Computed values

DFT (r2SCAN) predicts that Sc₂Mg₂Pd₃ in R3̄m has a L* (CIELAB colour) of 78, a CIE a* of 8, a b* coordinate in CIELAB colour space of 12 and a C* (CIELAB color) of 14.
DFT (r2SCAN) predicts that ZrPd4Sb in Cmmm has a L* (CIELAB colour) of 76, a CIE a* of 1, a b* coordinate in CIELAB colour space of 0.00 and a C* (CIELAB color) of 1.
DFT (r2SCAN) gives RaHg₅ in P6/mmm a L* (CIELAB colour) of 74, a CIE a* of 5, a b* coordinate in CIELAB colour space of -5 and a C* (CIELAB color) of 7.
DFT (r2SCAN) predicts that TiCuAu₂ in Pmmn has a L* (CIELAB colour) of 74, a CIE a* of 3, a b* coordinate in CIELAB colour space of -1 and a C* (CIELAB color) of 3.
DFT (r2SCAN) predicts that ZrTiSbP in P63mc has a L* (CIELAB colour) of 74, a CIE a* of 2, a b* coordinate in CIELAB colour space of 0.00 and a C* (CIELAB color) of 2.
DFT (r2SCAN) gives Lu2Ni12P7 in P-6 a L* (CIELAB colour) of 73, a CIE a* of 1, a b* coordinate in CIELAB colour space of 6 and a C* (CIELAB color) of 6.
DFT (r2SCAN) predicts that La₂Rh₂Ir₃B₄ in Fmmm has a L* (CIELAB colour) of 76, a CIE a* of 2, a b* coordinate in CIELAB colour space of 4 and a C* (CIELAB color) of 4.
DFT (r2SCAN) predicts that La3NiPt2ZnSn2 in Amm2 has a L* (CIELAB colour) of 76, a CIE a* of 4, a b* coordinate in CIELAB colour space of 5 and a C* (CIELAB color) of 6.
r²SCAN+rVV10 gives BaGaBi in P6₃mc a L* (CIELAB colour) of 74, a CIE a* of 2, a b* coordinate in CIELAB colour space of -2 and a C* (CIELAB color) of 2.
DFT (r2SCAN) predicts that Y₄Mg₃ in I4/mmm has a L* (CIELAB colour) of 81, a CIE a* of -4, a b* coordinate in CIELAB colour space of -3 and a C* (CIELAB color) of 4.
DFT (r2SCAN) predicts that Yb₂Pb in P6₃/mmc has a L* (CIELAB colour) of 79, a CIE a* of -5, a b* coordinate in CIELAB colour space of -1 and a C* (CIELAB color) of 5.
DFT (r2SCAN) predicts that Nb₂V₃P₂ in C2/m has a L* (CIELAB colour) of 78, a CIE a* of 2, a b* coordinate in CIELAB colour space of 1 and a C* (CIELAB color) of 2.